| compound | symmetry | method | result |
|---|---|---|---|
| monoclinic Pd6Ba2SbTe | C2/m | DFT-r2SCAN | real part ε_1 of the complex permittivity for 633 nm light 2.1; ε″(633 nm) 16 |
| orthorhombic Nb2Rb5S4Br9 | Immm | DFT-HSE06 | calculated minimum direct energy gap 2.71 eV; calculated band gap with SOC 2.70 eV |
| orthorhombic CuGe2P3 | Imm2 | DFT-r2SCAN | a-axis thermal pressure coefficient at room temperature 1.7 MPa/K; b-axis thermal pressure coefficient at room temperature 1.9 MPa/K; temperature derivative of thermal pressure in the c direction at room temperature 1.9 MPa/K |
| CrMnPd6 | P4/mmm | DFT-PBEsol | density of states within about 0.2 eV of the Fermi energy 1.292 states/eV per atom; DOS spin polarization near E_F 35.87 %; largest single-site spin moment (m_max) 3.799 μB; E_MAE (easy axis > 0) 0.057 meV atom⁻¹; magnetocrystalline anisotropy energy density (positive for an easy axis) 0.645 MJ/m³; orbital moment m_orb of the most strongly magnetic element 0.021 μB |